First-principles data

[PET-MAD-S 1.6 (machine-learned potential)] HfZrC2 in No. 123: cell volume = 51.32 Å³, number of atoms in the cell = 4
[LDA] Ga4SeTe5 in No. 166: cell volume (hexagonal axes) = 739.8 Å³, number of atoms in the cell = 30
[PBE] Hg2AsBr in R3m: cell volume (hexagonal axes) = 410.8 Å³, number of formula units Z = 3, volume per atom = 34.23 Å³
[r²SCAN] ThB4O8 in No. 15: cell volume (Z = 4) = 450.3 Å³, volume per atom = 8.660 Å³
[PET-OMat-S (machine-learned potential)] CsRbPtH4 in No. 119: cell volume = 326.3 Å³, number of atoms in the cell = 14, volume per atom = 23.30 Å³
[PBEsol] Mo2WPd3AlGe2 in No. 6: cell volume = 133.9 Å³, number of formula units Z = 1
[PBE] ZnPtF6 in No. 148: cell volume (hexagonal axes) = 319.9 Å³, number of atoms in the cell = 24
[optB86b-vdW] SeI2 in No. 136: cell volume (6 atoms) = 243.0 Å³
[r²SCAN] Na5PuO5 in C2/m: cell volume = 308.7 Å³, number of atoms in the cell = 22
[PBEsol] PbNbO3 in No. 221: cell volume = 65.89 Å³, number of atoms in the cell = 5
[r²SCAN] CdPbAsSb in No. 24: cell volume = 531.3 Å³, number of atoms in the cell = 16
[GFN1-xTB (tight binding)] Pb2SeTe in No. 123: cell volume = 113.2 Å³, number of atoms in the cell = 4, volume per atom = 28.30 Å³
[HSE06] CaMg5Cu2 in No. 71: cell volume (Z = 2) = 353.3 Å³
[r²SCAN] NaHF2 in No. 58: cell volume = 87.04 Å³, number of atoms in the cell = 8, volume per atom = 10.88 Å³
[PBEsol] LaCuO2 in No. 194: cell volume (Z = 2) = 141.5 Å³
[LDA] L21 TaNi2Ga: cell volume = 200.7 Å³, number of formula units Z = 4
[r²SCAN] LiSr2O6I in No. 148: cell volume (hexagonal axes) = 372.5 Å³, number of atoms in the cell = 30
[PET-MAD-S 1.6 (machine-learned potential)] PtSb in No. 216: cell volume (8 atoms) = 215.3 Å³
[r²SCAN] CsSbF6 in R-3: cell volume (hexagonal axes, 24 atoms) = 434.4 Å³
[r²SCAN] Ti2V4In3N3 in No. 15: cell volume = 662.4 Å³, number of atoms in the cell = 48
[PBEsol] MnCuTi2O6 in R3: cell volume (hexagonal axes) = 301.9 Å³, number of atoms in the cell = 30
[LDA] Ca2ScTaO6 in P4/mmm: cell volume (Z = 1) = 124.8 Å³
[r2SCAN+U] Ca5MnO6 in No. 12: cell volume = 318.7 Å³, number of atoms in the cell = 24
[PBE] HfTiN in No. 31: cell volume (6 atoms) = 83.88 Å³